amorphous Sn5Sb17Se78 (at.%); r²SCAN+rVV10 (remark: a learned potential made the glass; this method failed its lab check; its conductivities tend to be low); Allen-Feldman thermal conductivity (600 K) 0.140 W/(m K)
cubic KCl(100) covered by bcc Ta(110), coincidence cell 2; r²SCAN+rVV10 (remark: this method failed a lab check: work of separation); work of separation 0.364 J/m²
MgGeSb2 (I-42d), at 600 K; r²SCAN+rVV10; frequency below which heat is carried in 100 nm grains (50%) 42 cm-1; frequency below which heat is carried in 100 nm grains (90%) 86 cm-1
Pt3Ba2O8 (C2/m, #12); DFT-r2SCAN; electron Frohlich coupling 3.37; electron polaron binding 142 meV; electron polaron mass 7.3 m_e; hole Frohlich coupling 2.87; hole polaron binding 123 meV; hole polaron mass 5.4 m_e
Al3Au2CuHf3 (P-62m, #189); DFT-r2SCAN; shear modulus 74.4 GPa; Young's modulus 191 GPa; Poisson ratio 0.29; density 11.3 g/cm³; hydrostatic bulk modulus 149 GPa; universal anisotropy index 0.57
NbAlCa2O6 (P21/c, #14); DFT-r2SCAN; mean Bader charge (Ca) 1.60 e; mean Bader charge (Al) 2.60 e; mean Bader charge (Nb) 2.85 e; mean Bader charge (O) -1.44 e
AuLi2PS4 (I-4, #82); DFT-r2SCAN; computed band gap 2.33 eV
amorphous Si38As29Se33 (at.%); r²SCAN+rVV10 (remark: a learned potential made the glass; this method failed its lab check; its conductivities tend to be low); Allen-Feldman thermal conductivity at 300 K 0.178 W/(m K); thermal diffusivity at 300 K 0.132 mm²/s